Calculated properties

ZrTiAg8 in C2/m, no. 12 by PBEsol => unit cell volume 339.6 Å³, number of formula units Z 2, volume per atom 16.98 Å³